Simulation summary

- RbGaBiH [P3m1, No. 156]: HISS+SOC cell volume 112.5 Å³, number of formula units Z 1
- Sr₂HfRuO₆ [I4/m, No. 87]: DFT (r2SCAN) cell volume 257.6 Å³, number of formula units Z 2
- Au₈Sn [I4/mmm, No. 139]: DFT (r2SCAN) cell volume 326.0 Å³, number of atoms in the cell 18
- IrPd₄In₅ [P4/mmm, No. 123]: DFT (r2SCAN) cell volume 172.8 Å³, number of formula units Z 1
- Ti₂VBi [P4/mmm, No. 123]: SevenNet-l3i5 (machine-learned potential) (remark: doubtful: it relaxed to a cell whose proportions differ from the given one's by over 8%) cell volume 71.63 Å³, number of atoms in the cell 4
- GeSi3O8 [P3]: MACE-MPA-0+D3(BJ) (machine-learned potential) cell volume 194.8 Å³, number of atoms in the cell 12, volume per atom 16.23 Å³
- HfCoCuSi₂ [I4̄m2, No. 119]: r²SCAN+rVV10 cell volume (Z = 2) 134.3 Å³
- CaMn₂As₂ [P3̄m1, No. 164]: DFT (r2SCAN) cell volume (5 atoms) 107.7 Å³